DFT results

1. rhombohedral Ag3NO3Se (space group #161): r2SCAN conventional cell volume (hexagonal axes) 716.4 Å³, number of atoms in the cell 48, volume per atom 14.93 Å³
2. rhombohedral Sc4S (space group #166): r2SCAN+D3(BJ) conventional cell volume (hexagonal axes, Z = 3) 335.4 Å³
3. V3Co2Pt (space group P4/mmm): MS-PBEl conventional cell volume 73.80 Å³, number of atoms in the cell 6
4. Cu2AsBr (space group R3m): PBEsol conventional cell volume (hexagonal axes) 236.3 Å³, number of atoms in the cell 12
5. tetragonal SrLaPTe (space group #129): HSE06+D3 conventional cell volume 243.4 Å³, number of atoms in the cell 8
6. Ca3Mg (space group P-6m2): r2SCAN conventional cell volume 153.4 Å³, number of formula units Z 1
7. Zr2AlC MAX phase: TM conventional cell volume 137.0 Å³, number of formula units Z 2
8. tetragonal barium titanium oxide (space group #76): r2SCAN conventional cell volume 260.4 Å³, number of atoms in the cell 20, volume per atom 13.02 Å³
9. monoclinic CrVF5 (space group #15): r2SCAN+U conventional cell volume 366.2 Å³, number of formula units Z 4
10. Ce2Ru2Al2C (space group C2/m): PET-OMat-S (machine-learned potential) conventional cell volume (Z = 2) 265.8 Å³
11. tetragonal Y4AgIn (space group #123): r2SCAN conventional cell volume 168.4 Å³, number of atoms in the cell 6
12. monoclinic Cu3WO5 (space group #8): r2SCAN+U conventional cell volume (Z = 16) 1843 Å³
13. rhombohedral zinc silicon nitride (space group #160): PET-OMat-S (machine-learned potential) conventional cell volume (hexagonal axes) 129.3 Å³, number of atoms in the cell 12
14. Ni2AuSn4 (space group R-3m): PBEsol conventional cell volume (hexagonal axes, 21 atoms) 407.8 Å³
15. La3AlO (space group Pm-3m): PBEsol+D3(BJ) conventional cell volume (5 atoms) 118.2 Å³
16. tetragonal BeNa2GeS4 (space group #82): HSE06 conventional cell volume 333.5 Å³, number of atoms in the cell 16, volume per atom 20.84 Å³
17. triclinic C38H40Cl6N6O2S2 (space group #2): LDA (remark: doubtful: the cell isn't fully relaxed) conventional cell volume 922.6 Å³, number of formula units Z 1, volume per atom 9.815 Å³
18. Ta2Ti3Pt3 (space group Cmmm): PBEsol conventional cell volume 252.0 Å³, number of atoms in the cell 16
19. tetragonal Fr3CoBr5 (space group #140): r2SCAN+U+rVV10 conventional cell volume 1423 Å³, number of atoms in the cell 36, volume per atom 39.52 Å³
20. LiHg2InTe4 (space group I-42m): r2SCAN+rVV10 conventional cell volume (Z = 2) 537.6 Å³, volume per atom 33.60 Å³
21. monoclinic Co2GeTe5 (space group #14): r2SCAN+rVV10 conventional cell volume 711.7 Å³, number of atoms in the cell 32, volume per atom 22.24 Å³
22. Ti3W (space group Cmcm): PET-OMat-S (machine-learned potential) conventional cell volume (16 atoms) 266.1 Å³
23. AuCu2Li (space group I-4m2): PET-OMAD-S (machine-learned potential) conventional cell volume 103.3 Å³, number of atoms in the cell 8, volume per atom 12.91 Å³
24. hcp magnesium metal: rev-vdW-DF2 conventional cell volume (2 atoms) 45.28 Å³, volume per atom 22.64 Å³